formula & symmetry & method & formation energy [eV/atom] \\
\hline
Zr2RuHg & P4/mmm & GGA-PBEsol & -0.4 \\
Dy5Tl3 & P63/mcm & r²SCAN & -0.4 \\
HfZr2Ti3Nb3Ga3 & Cmm2 & r²SCAN & -0.3 \\
Co2HfSnO6 & Pc & r2SCAN+U+rVV10 & -2.2 \\